Simulation summary

When perovskite CrO3Tm is calculated with r²SCAN+U, the high-frequency edge of the phonon DOS is 711 cm-1, the average phonon frequency is 369 cm-1, the Debye temp. (from avg. phonon frequency) is 709 K, the largest gap in the vibrational density of states (VDOS) is 75 cm-1, the zero-point energy (ZPE) is 68.7 meV/atom and the gravimetric heat capacity at constant volume (298 K) is 0.349 J/(g K).